{"compound": "Sr3Ge2As4", "space_group": "P2_1/c, #14", "method": "HSE06 with spin-orbit coupling where it matters, at 300 K", "density-of-states mass of the electrons in HSE06 [mₑ]": 1.78}
{"compound": "InAsO3", "space_group": "R3m, #160", "method": "HSE06 with spin-orbit coupling where it matters, at 300 K", "density-of-states mass of the electrons in HSE06 [mₑ]": 0.47}
{"compound": "Ag2MgSiO4", "space_group": "I-4", "method": "HSE", "density-of-states mass of the electrons in HSE06 [mₑ]": 0.40, "complexity factor of the electrons in HSE06": 1, "electron mass in HSE06, in the lightest direction [mₑ]": 0.39, "electron mass in HSE06, in the heaviest direction [mₑ]": 0.44, "assured complexity factor of the electrons in HSE06": 1, "assured density-of-states mass of the electrons in HSE06 [mₑ]": 0.40}
{"compound": "SrZnO2", "space_group": "I-4m2, #119", "method": "HSE06 with spin-orbit coupling where it matters, at 300 K", "density-of-states mass of the electrons in HSE06 [mₑ]": 0.35}